| compound | space group | case | functional | remark | drift mobility at 300 K [cm²/(V s)] | weighted mobility at 300 K [cm²/(V s)] | diffusion coefficient at 300 K [cm²/s] | momentum relaxation time at 300 K [fs] | conductivity mass at 300 K [m_e] | density of states mass of all valleys at 300 K [m_e] |
|---|---|---|---|---|---|---|---|---|---|---|
| tetragonal Zr3GeO8 | No. 121 | electrons in the conduction band | PBEsol on HSE06 bands with spin–orbit coupling | Along at least one direction, the mobility isn't converged; The power factor isn't converged with the carriers' mesh of wavevectors | 14 | 56 | 0.36 | 11 | 1.4 | 2.6 |